Computed values

BaHgSn [P63/mmc], electrons in the conduction band by HSE06 + SOC => maximum power factor divided by relaxation time at room temperature 12 ×10¹⁰ W/(m K² s), maximum power factor divided by relaxation time at 600 K 38 ×10¹⁰ W/(m K² s), maximum power factor divided by relaxation time at 900 K 64 ×10¹⁰ W/(m K² s)
C12H24CuN10O8 [P-1] by r2SCAN+rVV10 shifted to the HSE06 gap => n(0) 1.66, high-frequency relative permittivity 2.75, refractive index n (λ = 589 nm) 1.68, long-wavelength Δn 0.346, Δn(589 nm) 0.375, constringence 39
L21 Rh2FeSn by r2SCAN => interband imaginary permittivity ε″ at 3 eV 20, interband imaginary permittivity ε″ at 5 eV 8.7
Sc2Cr2Ge2C [I4/mmm] by r2SCAN => volume 16 Å3/atom
EuB4O7 (europium(II) tetraborate) [Pmn21] by r2SCAN => total magnetic moment per atom 0.6 μB per atom
Ba3Al2F12 [Pnnm], fluorine vacancy defect, 4g site at (0.04, 0.86, 0) by r2SCAN with HSE06 band edges => trap level Et − Ev (+/0) 7.13 eV, trap depth Ec − Et (+/0) 2.09 eV, trap level Et − Ev (0/−) 8.48 eV, trap depth Ec − Et (0/−) 0.73 eV
CeBiCl6 [C2/m] by r2SCAN+rVV10 shifted to the HSE06 gap => threshold energy for direct absorption of 1 per micrometer 6.28 eV, theoretical onset–gap separation (E_onset − E_gap) 2.01 eV, threshold energy for direct absorption of 10 per micrometer 7.38 eV, α at 589 nm (direct transitions only) 0.00 per μm, maximum theoretical PV efficiency for a 0.5-micrometer-thick absorber (direct absorption only) 0.0 %
ordered KAgCdSe0.5S1.5 [P1] by r2SCAN => static dielectric constant κ 9
hexagonal InGaO3 by r2SCAN+rVV10 => total magnetic moment per atom 0.0 μB per atom
Ti6VSn [Amm2] by r2SCAN => density of states at the Fermi level with spin-orbit coupling 0.90 per eV per atom
CaLaAsS [R3m] by r2SCAN+rVV10 shifted to the HSE06 gap => n(E ⊥ c) at 589 nm 3.29, RI at 589 nm (along c) 3.38
LaGeAl [P63/mmc] by PBEsol (remark: doubtful) => density of electronic states g(E) within roughly 0.2 eV on either side of the Fermi level 0.263 states/eV per atom, c-axis Drude plasma frequency 1.863 eV
Ruddlesden-Popper SrLa2Al2O7, for T = 300 K by r2SCAN => frequency at 50% cumulative lattice thermal conductivity 80 cm^-1, frequency at 90% cumulative lattice thermal conductivity 415 cm^-1
KCuRhF6 [Imma] by r2SCAN+U => Bader partial charge averaged over K sites 0.94 e, Bader partial charge averaged over Cu sites 1.47 e, Bader partial charge averaged over Rh sites 1.68 e, Bader partial charge averaged over F sites -0.68 e
EuPtTiTe5 [Cmc21] by r2SCAN (remark: the magnetic order is undecided) => maximum local magnetic moment 6.80 μB, magnetic polarization J 0.36 T, absolute spin polarisation at the Fermi level 82 %, energy by which FM order is favored over the best competing order 4 meV per magnetic atom
HfZr2 [I4/mmm] by HSE06 (remark: doubtful: it includes the strain energy of another functional's geometry) => heat of formation 0.1 eV per atom